{"formula": "RbTl2CdBr5", "sg": "I4/mcm", "xc": "r2SCAN+rVV10", "mean atoms-in-molecules (AIM) basin volume for Rb [Å3]": 28.3, "mean atoms-in-molecules (AIM) basin volume for Tl [Å3]": 29.8, "mean atoms-in-molecules (AIM) basin volume for Cd [Å3]": 20.0, "mean atoms-in-molecules (AIM) basin volume for Br [Å3]": 36.9}
{"formula": "interface between Gd5Si3 and 4H-SiC (000-1)", "xc": "r²SCAN", "energy per unit interface area [J/m^2]": 1.48}
{"formula": "wurtzite aluminium nitride", "sg": "P63mc", "case": "Fe_{i} center", "xc": "HSE", "trap level Et − Ev (+3/+2) [eV]": 0.14, "trap depth Ec − Et (+3/+2) [eV]": 5.46, "trap level Et − Ev (+2/+1) [eV]": 2.08, "trap depth Ec − Et (+2/+1) [eV]": 3.52, "trap level Et − Ev (+1/0) [eV]": 4.08, "trap depth Ec − Et (+1/0) [eV]": 1.52}
{"formula": "Ca5GaBi6", "sg": "C2/m", "xc": "r2SCAN+rVV10", "heat of formation [eV per atom]": -0.70}